DFT results

Task: estimate the HSE06 hybrid DFT result for the Co_i defect in Si42.86N57.14 glass (mean across sites) (remark: this method failed its lab check in oxides; a learned potential made the glass; only 1 of 6 sites gave a value).
Answer: effective correlation energy U (charge +2) 2.04 eV

Q: What does HSE06 hybrid DFT give for the N_O defect in Ta28.57O71.43 glass (mean across sites) (remark: this method failed its lab check; a learned potential made the glass)?
A: The effective correlation energy U (charge 0) is -0.48 eV.

Task: estimate the HSE06 hybrid DFT result for the Pt_i defect in La40O60 glass (mean across sites) (remark: this method failed its lab check; a learned potential made the glass).
Answer: effective correlation energy U (charge +3) -0.04 eV, effective correlation energy U (charge +2) 1.75 eV, effective correlation energy U (charge +1) -1.07 eV and effective correlation energy U (charge 0) 2.40 eV